tetragonal scandium palladium antimonide ScPd6Sb in P4/mmm, #123 / optB88-vdW / cell volume V: 130.3 Å³ / number of formula units Z: 1 / volume per atom: 16.28 Å³